{"formula": "ZrIn", "sg": "P4/mmm", "xc": "r²SCAN", "bulk elastic modulus [GPa]": 101}